Calculated properties

Crystal	Space group	Functional	Result
hafnium titanium nitride HfTiN	Cmmm, no. 65	hybrid DFT (HSE06)	volume of the unit cell (12 atoms) 164.6 Å³
CmHPo	P-6m2	DFT (r2SCAN)	unit-cell volume (3 atoms) 65.88 Å³
cobalt nickel silicide Co3NiSi8	Pm-3m, no. 221	DFT (r2SCAN)	conventional cell volume (Z = 1) 150.8 Å³; volume per atom 12.57 Å³
Th2CI2	P-3m1	r2SCAN+rVV10	unit cell volume 146.3 Å³; number of formula units Z 1
orthorhombic NiGe	Pnma, no. 62	DFT (r2SCAN)	unit cell volume 106.2 Å³; number of atoms in the cell 8
Ti7IrSi8	Pm	DFT (PBEsol)	unit-cell volume 229.1 Å³; number of atoms in the cell 16
GeTiO4	P321, no. 150	PBEsol+U	volume of the conventional unit cell (12 atoms) 233.8 Å³
Ti-Pd compound Ti2Pd	P4/nmm, no. 129	DFT (r2SCAN)	unit-cell volume 97.50 Å³; number of formula units Z 2
ScYAg6	R-3m	SevenNet-l3i5 (machine-learned potential)	unit-cell volume (hexagonal axes) 481.1 Å³; number of atoms in the cell 24; volume per atom 20.04 Å³
GaS	R-3m	HSE06+D3	volume of the conventional unit cell (hexagonal axes, 12 atoms) 250.8 Å³
barium aluminum sulfide Ba5Al2S8	Cmce, no. 64	r2SCAN+rVV10	cell volume V 3209 Å³; number of formula units Z 8; volume per atom 26.74 Å³
Cr3TiN4	Pm-3m	DFT (r2SCAN)	cell volume (Z = 1) 72.56 Å³